crystal & symmetry & method & result \\
\hline
Cd4SSeTe2 & P3m1 & MACE-MPA-0 (machine-learned potential) & conventional cell volume 259.9 Å³; number of atoms in the cell 8 \\
B$_{2}$FeNi & Pmn2$_{1}$ & PBE & cell volume V 63.26 Å³; number of atoms in the cell 8 \\
zinc-blende Sn$_{0.5}$Ge$_{0.5}$ & - & mBEEF & unit cell volume (8 atoms) 230.6 Å³ \\
N$_{3}$Sc$_{2}$Y & P$\bar{3}$m1 & PBE & cell volume 75.50 Å³; number of atoms in the cell 6; volume per atom 12.58 Å³ \\
Al$_{3}$Au$_{2}$Sr & C2/m & r²SCAN & conventional cell volume 730.8 Å³; number of atoms in the cell 36; volume per atom 20.30 Å³ \\
BrHSZr & R3m & HSE06+D3 & cell volume (hexagonal axes, 12 atoms) 216.9 Å³ \\
chalcopyrite AlCuSe$_{2}$ & - & RPBE & conventional cell volume (Z = 4) 380.2 Å³; volume per atom 23.76 Å³ \\
SrMg2H6 & P-31m & PBEsol & unit cell volume 115.1 Å³; number of atoms in the cell 9 \\
Al8Si & I4/mmm & PET-OMat-S (machine-learned potential) & unit-cell volume (18 atoms) 290.3 Å³ \\
NdB2C & R-3m & r²SCAN & volume of the unit cell (hexagonal axes, Z = 9) 443.9 Å³ \\
Mg4Cl3FAt4 & I-42m & r2SCAN+rVV10+SOC & unit cell volume (Z = 2) 661.1 Å³; volume per atom 27.54 Å³ \\
Mn2Fe3Sb4 & P42/m & r²SCAN & unit cell volume (Z = 2) 359.3 Å³ \\
Ba$_{3}$Br$_{2}$Fe$_{2}$O$_{5}$ & I2$_{1}$3 & r2SCAN+rVV10 & unit-cell volume 1011 Å³; number of atoms in the cell 48; volume per atom 21.06 Å³ \\
O$_{9}$Rb$_{2}$Sr$_{2}$Te$_{2}$ & P$\bar{3}$m1 & r2SCANh & unit cell volume 219.5 Å³; number of formula units Z 1 \\
Ti4BeN2 & Cmcm & PBEsol & unit cell volume (Z = 4) 318.1 Å³ \\
FeNi2TeO6 & R3 & PBE+U & unit cell volume (hexagonal axes) 334.2 Å³; number of atoms in the cell 30 \\